Simulation summary

When Ca2ScZrO6 (P2_1/c, No. 14) is calculated with DFT-r2SCAN, the magnetisation μ_0M is 0.091 T and the Fermi-level spin polarization is -100 %.

When Fe2O5 (C2/m, No. 12) is calculated with PBEsol+SOC (remark: not the ground state), the near-Fermi-level density of states (DOS, window half-width ≈ 0.2 eV) is 0.843 states/eV per atom, the largest on-site spin moment is 1.313 Bohr magnetons and the maximum on-site orbital magnetic moment (absolute value) is 0.002 Bohr magnetons.

When MnPS3 (C2/m) is calculated with r2SCAN+rVV10, the square root of the a-axis mean-square displacement of S at 298 K is 0.099 Å, the b-axis RMS displacement of S at 298 K is 0.099 Å and the root-mean-square displacement of sulfur along the c axis at 298 K is 0.123 Å.

We ran DFT-r2SCAN on Y2MoO5 (P4/m, No. 83) and found that its volumetric mass density is 5.58 g/cm3, its energy relative to the most stable decomposition products is 29 meV/atom and its cohesive energy per atom is 6.75 eV per atom.

When NbCr3Ga2C2 (P3m1, No. 156) is calculated with DFT-r2SCAN, the Nb 4d projected DOS at the Fermi level (states/eV per Nb atom) is 0.54, the Cr 3d projected DOS at the Fermi level (states/eV per Cr atom) is 0.36, the Ga 4s projected DOS at the Fermi level (states/eV per Ga atom) is 0.014, the Ga 4p projected DOS at the Fermi level (states/eV per Ga atom) is 0.13 and the C 2p projected DOS at the Fermi level (states/eV per C atom) is 0.074.

When CsK2ScP2O8 (P-3m1, No. 164) is calculated with DFT-r2SCAN, the calculated minimum direct band gap is 4.860 eV.

We ran r2SCAN+U on a (10-1)-oriented surface of TiBO3 (titanium borate) (C2/c, No. 15) (terminated by O over TiBO, from the bulk band edges) and found that its surface electron affinity χ is 3.42 eV.

When LiBaPuS3 (Cmcm) is calculated with DFT-HSE06, the calculated band gap is 1.74 eV.

We ran DFT-r2SCAN on Co3Ni12Pt (P4/mmm) and found that its Co 3d projected DOS at the Fermi level (states/eV per Co atom) is 1.05, its Ni 3d projected DOS at the Fermi level (states/eV per Ni atom) is 1.02 and its Pt 5d projected DOS at the Fermi level (states/eV per Pt atom) is 0.53.

We ran r2SCAN+D3(BJ) on Ti2WAl9 (Fmmm, No. 69) and found that its calculated band gap is 0.00 eV.

We ran HISS on CS2 (P42/mnm) (at 4 GPa) and found that its calculated minimum direct band gap is 3.582 eV.

We ran r2SCAN + spin-orbit coupling on n-type carriers in NaCdAs (Pnma, No. 62) (remark: The undoped crystal's own electrons and holes change the coefficient by 10 μV/K or more up to 10¹⁸ per cm³ at 600 K and up to 10¹⁹ at 900 K, and the second set's often at heavier doping and lower temperature too. Those values hang on the gap, and on giving electrons and holes the same relaxation time. r2SCAN can close a real gap. HSE06 gives these bands a gap of 0.14 eV) and found that its absolute Seebeck coefficient S(T = 300 K) at doping level N = 1e+19 cm⁻³ is -40 μV/K.